Calculated properties

With PET-MAD-S 1.6 (machine-learned potential), we obtain for Ag2Ir5 [I4/mmm] a unit cell volume (14 atoms) of 211.2 Å³. Calculations on AlCu5 [P2/m] with EAM (force field) (remark: doubtful: it relaxed to a cell whose proportions differ from the given one's by over 8%) yield a unit-cell volume of 75.86 Å³ and a number of formula units Z of 1. Calculations on LiIn2Te3I [Cm] with HSE06 yield a unit cell volume of 519.8 Å³ and a number of atoms in the cell of 14. With r²SCAN+rVV10, we obtain for CdIn4P4Se [R3m] a unit cell volume (hexagonal axes, Z = 3) of 780.9 Å³ and a volume per atom of 26.03 Å³. Calculations on CrGaV2O8 [C2/m] with SevenNet-0 (machine-learned potential) yield a volume of the conventional unit cell (24 atoms) of 293.3 Å³. With rVV10, we obtain for tin dichloride [C2/m] a cell volume (18 atoms) of 499.2 Å³ and a volume per atom of 27.73 Å³. Calculations on gamma-Si3N4 [Fd-3m] with PBEsol yield a volume of the conventional unit cell of 464.7 Å³, a number of atoms in the cell of 56 and a volume per atom of 8.298 Å³. With r²SCAN+rVV10, we obtain for CsHf11Bi3 [P-3m1] a cell volume (Z = 2) of 794.1 Å³. With r²SCAN+rVV10, we obtain for IrP2O5 [Cm] a cell volume of 2021 Å³ and a number of formula units Z of 20. With PBEsol, we obtain for zinc-blende gallium monoarsenide [F-43m] a unit cell volume (8 atoms) of 181.4 Å³. With r2SCAN, we obtain for Co3In2 [R-3m] a unit cell volume (hexagonal axes) of 462.9 Å³, a number of atoms in the cell of 30 and a volume per atom of 15.43 Å³. With r²SCAN+rVV10, we obtain for ZnBe2Se3 [Pna2_1] a unit cell volume (Z = 4) of 449.0 Å³ and a volume per atom of 18.71 Å³. Calculations on titanium(IV) carbide [P6/mmm] with r2SCAN yield a volume of the unit cell of 63.85 Å³ and a number of atoms in the cell of 6. Calculations on KScSeS [P3m1] with r²SCAN+rVV10 yield a volume of the unit cell (4 atoms) of 97.68 Å³. Calculations on Ti3Zn2Al [P4/mmm] with r2SCAN yield a cell volume V of 92.66 Å³ and a number of atoms in the cell of 6. Calculations on Cd2SiGeO6 [R3] with HSE06 yield a volume of the unit cell (hexagonal axes) of 325.9 Å³ and a number of atoms in the cell of 30. With PET-MAD-S 1.6 (machine-learned potential), we obtain for Ge4SnSiN8 [R3m] a cell volume (hexagonal axes) of 426.5 Å³ and a number of formula units Z of 3. Calculations on Ba2B5O9Cl [Pnn2] with r2SCAN yield a unit cell volume of 905.1 Å³ and a number of atoms in the cell of 68. Calculations on strontium tin oxide [Imma] with PBEsol yield a unit cell volume (20 atoms) of 265.9 Å³. Calculations on RhSn [Pm-3m] with BEEF-vdW yield a conventional cell volume of 35.48 Å³ and a number of atoms in the cell of 2. Calculations on alpha-LiBi with RPBE yield a unit cell volume of 49.80 Å³ and a number of atoms in the cell of 2. Calculations on Hf2CN [P4/mmm] with PBEsol yield a volume of the conventional unit cell (4 atoms) of 47.05 Å³ and a volume per atom of 11.76 Å³. Calculations on RbFeZnAs2 [Cmme] with r²SCAN+rVV10 yield a cell volume V (20 atoms) of 462.8 Å³. Calculations on Cd2SSe [R3m] with r2SCAN yield a unit-cell volume (hexagonal axes, 12 atoms) of 323.7 Å³ and a volume per atom of 26.98 Å³. Calculations on Cs2Cd3Te4 [Ibam] with r²SCAN+rVV10 yield a unit cell volume of 1365 Å³ and a number of atoms in the cell of 36. Calculations on Sb4TeSe3Cl4 [P3m1] with HSE06+D3 yield a unit cell volume (12 atoms) of 361.5 Å³. With r²SCAN+rVV10, we obtain for Hg2Mo3Te3 [Cmcm] a unit cell volume of 815.4 Å³, a number of formula units Z of 4 and a volume per atom of 25.48 Å³. With r2SCAN, we obtain for Gd2CoOs3Ge4 [P-4m2] a cell volume V of 174.4 Å³ and a number of formula units Z of 1. With LDA, we obtain for NbPd2 [Immm] a unit cell volume (6 atoms) of 89.22 Å³ and a volume per atom of 14.87 Å³. Calculations on BaMgCu2 [R-3m] with HSE06 yield a cell volume V (hexagonal axes) of 308.5 Å³, a number of formula units Z of 3 and a volume per atom of 25.71 Å³. Calculations on Li2Al [C2/m] with PBEsol yield a cell volume of 200.1 Å³ and a number of formula units Z of 4. Calculations on calcium tellurate [P2/c] with r2SCAN yield a unit-cell volume (12 atoms) of 157.8 Å³.